Computed values

compound  space group  case  method  remark  result
CaCuScTe3  Pnma, no. 62  -  r²SCAN+rVV10  -  electrons per atom (filled shells, Te 5p) 4.9; band centre from the valence band top (filled shells, Te 5p) -2.94 eV
HgZn2Se2Te  P3m1  Fe substituting for Zn (next to 4 Se), 1 in 8  r²SCAN+rVV10  doubtful: the run may have ended in a false, metastable or unconverged electronic or spin state  net spin moment of the cell 4.041 μB